Simulation summary

Q: What does r2SCAN+rVV10 give for BaGe3Se6 (P1, no. 1)?
A: The ρ_calc is 4.93 g/cc, the ΔE vs. competing phases is 35 meV atom⁻¹ and the energy of cohesion is 3.78 eV/atom.